## S1 Se1 W1 in R3m, ε_biax = +1.5% in the (0001) plane
PBEsol on HSE06 bands+SOC results
μe,⊥(300 K) along the strain-plane normal: 0.782 cm² V⁻¹ s⁻¹
300 K hole mobility μp, avg. over crystal directions: 482.7 cm² V⁻¹ s⁻¹
mean in-plane hole mobility at 300 K (plane of strain): 604.0 cm² V⁻¹ s⁻¹
component of the hole mobility tensor normal to the strained plane at 300 K: 240.1 cm² V⁻¹ s⁻¹